Simulation summary

DFT (PBE) predicts that SiSn in Cm, #8 has a volume of the conventional unit cell of 329.9 Å³ and a number of atoms in the cell of 12. DFT (r2SCAN) predicts that NbTaVC2 in R3m has a volume of the conventional unit cell (hexagonal axes, 15 atoms) of 179.2 Å³.